First-principles data

Crystal  Space group  Functional  Volume [Å³ per atom]
Ba₆Zn₅Ga  Cmmm  r2SCAN  34